Calculated properties

Task: estimate the PET-OMat-S (machine-learned potential) result for Na2ThSb2 (P-3m1).
Answer: lowest zone-center optical phonon frequency (negative if imaginary) 87.12 cm^-1

Q: What does r2SCAN meta-GGA give for Cu₂Sr₃O₆ (I4/mmm)?
A: The largest site-resolved magnetic moment is 0.68 μB, the saturation magnetisation μ_0M_s is 0.00 T, the modulus of the electron spin polarization P(E_F) is 0.00 % and the magnetic energy difference ΔE = E_other − E_FM (lowest-energy other order) is -39 meV per magnetic atom.

Q: What does r2SCAN meta-GGA give for the (110) surface of Cs2AuSi (I-42m)?
A: The surface ionization potential is 2.72 eV.

Task: estimate the r2SCAN meta-GGA result for V_Al⁰ (next to 11 Al and 1 Ge) in Al₈Ge (I4/mmm) (Ge-rich limit, 27-atom supercell) (remark: doubtful).
Answer: formation enthalpy 0.59 eV

Q: What does r2SCAN meta-GGA give for GaZnNi₂ (Fm-3m)?
A: The bulk elastic modulus is 175 GPa.

Task: estimate the PET-OMAD-S (machine-learned potential) result for sodium hydrogen selenide (NaHSe) (P2₁/m) (sheared by +1.5% between the [001] and [010] axes).
Answer: E_strain 0.047 meV atom⁻¹ and tangential stress 0.034 GPa

Q: What does r2SCAN meta-GGA give for Au₄RhBa₇ (Cm)?
A: The worst-axis resistivity scaling figure of merit ρ_0 × λ is 47.3 ×10⁻¹⁶ Ω m².

Q: What does r2SCAN meta-GGA give for BiCaKI₆ (P312) (+1.6% biaxial strain parallel to (0001), zero out-of-plane strain)?
A: The lowest zone-center optical phonon frequency (negative if imaginary) is 20.82 cm^-1, the average electronic part of the relative permittivity is 3.762, the mean long-wavelength refractive index is 1.940 and the refractive index difference n_e − n_o is -0.137.

Q: What does PBEsol+DMFT at 600 K with a fixed double counting, paramagnetic give for Pt₃Co (P-6m2) (double counting: fixed, bands: pbesol, kelvin: 600)?
A: The DMFT gap in the paramagnetic phase is 0.0 eV, the DMFT mass enhancement 1/Z is 3.04, the electronic specific heat coefficient γ per formula unit from dynamical mean-field theory is 86.1 mJ/(mol K²), the largest long-lived local moment of the paramagnet along a single axis from dynamical mean-field theory is 1.67 μB and the largest DMFT instantaneous local moment m_inst along the spin quantisation axis is 1.96 μB.

Task: estimate the r²SCAN+rVV10 result for MgCdTe2 (Pmc21) (at 300 K).
Answer: lattice component of thermal conductivity (κ_l) 4.1 W m⁻¹ K⁻¹, lattice thermal conductivity without isotope scattering 4.1 W m⁻¹ K⁻¹, lattice thermal conductivity including grain-boundary scattering (100 nm grains) 2.1 W m⁻¹ K⁻¹, phonon thermal diffusivity D_ph 3.5 mm²/s, volumetric specific heat at constant volume 1.17 MJ/(m³ K) and specific-heat-weighted anharmonic phonon linewidth in percent of frequency 1.3

Q: What does r2SCAN meta-GGA give for Y4HfNb2O12 (C2/m)?
A: The mean atomic volume is 12.9 Å3/atom.

Task: estimate the a dielectric-dependent hybrid with spin–orbit coupling result for β-Al0.75Ga1.25O3/β-Al0.5In0.25Ga1.25O3 on β-Ga2O3(−201) (remark: this method failed a lab check: barrier for holes).
Answer: valence band step from β-Al₀.₅In₀.₂₅Ga₁.₂₅O₃ to β-Al₀.₇₅Ga₁.₂₅O₃ -0.268 eV

Q: What does PET-OMat-S (machine-learned potential) give for Cu₃PdMg₂ (R-3m)?
A: The G_VRH is 38.91 GPa, the isotropic Young's modulus in the Voigt–Reuss–Hill (VRH) scheme is 103.2 GPa, the elastic stiffness constant C11 is 157.8 GPa, the elastic stiffness constant C12 is 68.62 GPa, the elastic stiffness constant C13 is 69.18 GPa and the elastic stiffness constant C33 is 158.4 GPa.

Task: estimate the an optimally tuned hybrid with spin-orbit coupling result for Ga₂Si₂O₇ (P2₁/c).
Answer: theoretical bandgap 7.51 eV

Task: estimate the r2SCAN meta-GGA result for HfZrCoCu (Amm2).
Answer: N(E_F) with SOC 0.61 per eV per atom and cohesion energy calculated with SO coupling 5.25 eV atom⁻¹

Q: What does r2SCAN meta-GGA give for CrSrN₂ (P2₁/c)?
A: The E(VB) − E(VB−1) in the spin channel of the valence-band maximum is 0.13 eV.

Task: estimate the r2SCAN meta-GGA result for Al₃Ru₂MnTi₃ (P-62m).
Answer: DOS at the Fermi level 0.45 per eV per atom

Task: estimate the r²SCAN with hybrid band edges result for a film of a-Ti₀.₉Be₀.₁O₁.₉ on GaN (remark: a learned potential made the glass; this method failed a lab check: barrier for electrons).
Answer: conduction-edge offset (Ti₀.₉Be₀.₁O₁.₉ relative to GaN) 0.624 eV

Q: What does HSE06 hybrid DFT give for the In_Ga-Mg_Ga associate in gallium nitride (GaN)?
A: The defect magnetic moment μ in the q = -1 state is 0 μB.

Task: estimate the r²SCAN+rVV10 result for a film of YScO₃(100) (Pnma) on GaN(110) (F-43m).
Answer: work of separation 2.18 J/m^2, minimum distance across the interface d_min 1.85 Å and interface dipole -1.07 eV

Task: estimate the PBEsol+DMFT at 600 K with a fixed double counting result for Co3Al2Sn2 (Immm).
Answer: magnetic-ion share of the DMFT DOS at the gap edge where that share is smaller (0 if gapless or if a wide band sets the gap) 0.00 %

Task: estimate the r2SCAN meta-GGA result for Sn₆AuAg₃ (P2₁/c).
Answer: shortest Ag–Sn distance 2.79 Å and shortest Au–Sn distance 2.80 Å

Q: What does r2SCAN meta-GGA give for BaRhZnIn (R3m)?
A: The ε″ (interband, 3 eV) is 5.3 and the ε″ (interband, 5 eV) is 4.6.

Q: What does r2SCAN meta-GGA give for Y₂BaSe₄ (Pnma)?
A: The bulk elastic modulus is 55 GPa.